DFT results

| compound | symmetry | functional | result |
|---|---|---|---|
| NiAs-type MgSe | - | LDA | volume of the unit cell 78.90 Å³; number of atoms in the cell 4 |
| Mn3CrO8 | P1 | r2SCAN+U | conventional cell volume (Z = 1) 121.1 Å³; volume per atom 10.09 Å³ |